Within hybrid DFT (HSE06), Co4CuAgAl4 [Pm] (remark: doubtful: the cell isn't fully relaxed) is found to have an E_form of -0.13 eV atom⁻¹.